Simulation summary

| crystal | symmetry | theory | result |
|---|---|---|---|
| PbSn₃Te₄ | Pm-3m | r2SCAN+rVV10 | cell volume V (8 atoms) 259.0 Å³; volume per atom 32.38 Å³ |
| TiSe (titanium monoselenide) | Pnma | PBE | volume of the conventional unit cell (Z = 4) 140.8 Å³ |
| Mo₂GaC | P-6m2 | PET-OMAD-S (machine-learned potential) | cell volume 51.06 Å³; number of formula units Z 1 |
| wurtzite gallium arsenide | P6₃mc | r2SCAN | unit cell volume 91.58 Å³; number of formula units Z 2 |
| half-Heusler ScNiBi | F-43m | r2SCAN | unit cell volume 239.4 Å³; number of formula units Z 4 |
| MgVP2O7 | C2 | r2SCAN+U | cell volume V 240.7 Å³; number of formula units Z 2 |
| LiB (lithium monoboride) | R-3m | r2SCAN | unit cell volume (hexagonal axes) 138.1 Å³; number of atoms in the cell 12 |
| TmNi₃Al₂ | P6/mmm | PBE | cell volume V 265.5 Å³; number of atoms in the cell 18 |
| cubic perovskite SrNbO₃ | - | TM | cell volume 66.07 Å³; number of formula units Z 1 |
| Pt5PdCo5Ni | Cm | PET-OMat-S (machine-learned potential) | cell volume V 321.1 Å³; number of atoms in the cell 24 |
| K4SnAs2F14 | P-1 | r2SCAN | volume of the conventional unit cell (Z = 1) 335.6 Å³ |
| Li₂Pt₃B | P4₃32 | rev-vdW-DF2 | conventional cell volume 315.4 Å³; number of formula units Z 4 |